Calculated properties

1. Bi₂Hf₄SbP in P-3m1: DFT-r2SCAN electric field gradient V_zz at Bi -6.92 ×10²¹ V/m², asymmetry parameter η of the Bi EFG tensor 0.00, magnitude of C_Q(Bi) 70.6 MHz, highest-frequency Bi NQR line 11.8 MHz, electric field gradient V_zz at Sb 2.66 ×10²¹ V/m², asymmetry parameter η of the Sb EFG tensor 0.00
2. Zn₃Ag₄Mg₂ in C2/m: DFT-r2SCAN electric field gradient V_zz at Mg 0.35 ×10²¹ V/m², asymmetry parameter η of the Mg EFG tensor 0.29, magnitude of C_Q(Mg) 1.68 MHz, highest-frequency Mg NQR line 0.495 MHz